Sc$_{5}$GeS$_{5}$ in C2/m was studied in r²SCAN, where its r2SCAN electron-phonon resistivity at 300 K in the lowest-resistivity direction, including any SOC correction equals 23.55 μΩ·cm.
Within r²SCAN, ScNiB2 in Pnma is found to have a r2SCAN electron-phonon resistivity at 300 K in the lowest-resistivity direction, including any SOC correction of 16.83 μΩ·cm.
Be$_{13}$Pd$_{2}$Li$_{3}$ in P-6m2 (spin-orbit: if heavy) was studied in r²SCAN, where its r2SCAN electron-phonon resistivity at 300 K in the lowest-resistivity direction, including any SOC correction equals 28.84 μΩ·cm, its maximum-to-minimum directional resistivity ratio from r2SCAN with any spin-orbit coupling correction equals 2.62, its phonon-limited resistivity at 77 K from the Ziman formula (r2SCAN, including any spin-orbit correction) equals 1.89 μΩ·cm, its phonon-limited TCR at 300 K equals 0.493 % per K, its Drude relaxation time at 300 K (r2SCAN, with any spin-orbit correction) equals 9.2 fs and its plasma frequency (r2SCAN, with any SOC correction) equals 3.83 eV.
Within r²SCAN, Sc$_{2}$BC$_{2}$ in I4/mmm is found to have a r2SCAN electron-phonon resistivity at 300 K in the lowest-resistivity direction, including any SOC correction of 11.97 μΩ·cm.